Simulation summary

Hf4S in Pm-3m
functional: DFT (r2SCAN)
Hill-averaged Poisson ratio: 0.258
longitudinal wave speed c<sub>L</sub> in a polycrystal: 4.582 km/s
S-wave velocity of the polycrystalline material: 2.618 km/s
Debye temperature Θ<sub>D</sub> from the average sound velocity: 310.9 K

cubic ZrPdPb in F-43m, #216, on the lattice of TiPdPb
functional: hybrid DFT (HSE06)
Hill-averaged Poisson ratio: 0.330
longitudinal wave speed c<sub>L</sub> in a polycrystal: 4.912 km/s
S-wave velocity of the polycrystalline material: 2.473 km/s
Debye temperature Θ<sub>D</sub> from the average sound velocity: 302.8 K

cubic V<sub>6</sub>PtMg in Pm-3, #200
functional: DFT-PBEsol
Hill-averaged Poisson ratio: 0.324
longitudinal wave speed c<sub>L</sub> in a polycrystal: 6.013 km/s
S-wave velocity of the polycrystalline material: 3.071 km/s
Debye temperature Θ<sub>D</sub> from the average sound velocity: 427.8 K